Simulation summary

When In3SiF7 (space group Cm, #8) is calculated with r2SCAN and r2SCAN+rVV10, the largest purely electronic Pockels coefficient rel is 3.27 pm/V.